Computed values

| Compound | Symmetry | Method | Unit cell volume (Z = 2) [Å³] |
|---|---|---|---|
| BaRh2AsP | I4mm | rSCAN | 208.4 |